DFT results

Q: What does PBEsol give for Ti₆Cd₂Cu (space group Fmmm) (+1.5% uniaxial strain along [010])?
A: The volume is 16.7 Å³/atom.

Task: estimate the r2SCAN result for TiTa₃Ru₄ (space group Pmmm).
Answer: volume 15.4 Å³/atom

Q: What does r2SCAN give for Co₃Ni (space group Imm2)?
A: The volume is 10.6 Å³/atom.

Q: What does r²SCAN+rVV10 give for Na₂BiInSe₄ (space group P2/m)?
A: The volume is 25.1 Å³/atom.

Task: estimate the r2SCAN result for Sc₅CN₄ (space group I4/m).
Answer: volume 11.7 Å³/atom

Q: What does GAM give for Y₂Ni₂Ga₃ (space group C2/m)?
A: The volume is 18.0 Å³/atom.

Task: estimate the r2SCAN result for NbCoMo₄ (space group Cmm2) (+2.4% biaxial strain in the (001) plane).
Answer: volume 15.4 Å³/atom

Task: estimate the r2SCAN result for Y5Mg (space group P4/mmm).
Answer: volume 31.5 Å³/atom

Task: estimate the r2SCAN result for Ba₂Ge₂Bi (space group P2₁/c).
Answer: volume 37.4 Å³/atom

Task: estimate the HSE12s result for Hg₄Se₃Te (space group Amm2).
Answer: volume 30.8 Å³/atom

Task: estimate the r2SCAN result for Sc₄Nb₂N₃S₃ (space group C2/c).
Answer: volume 13.9 Å³/atom

Q: What does LDA give for GaAl₃N₂P₂ (space group P3m1)?
A: The volume is 14.9 Å³/atom.

Task: estimate the r2SCAN result for KTl (space group P6₃/mmc).
Answer: volume 39.1 Å³/atom

Q: What does r2SCAN give for Co₃Si₇ (space group Im3̄m)?
A: The volume is 12.4 Å³/atom.

Q: What does HSE06 give for Fr₂MoOI₅ (space group I4mm) (remark: not the ground state)?
A: The volume is 45.6 Å³/atom.

Task: estimate the PBEsol result for Cu₄GaGe₃ (space group R3).
Answer: volume 14.3 Å³/atom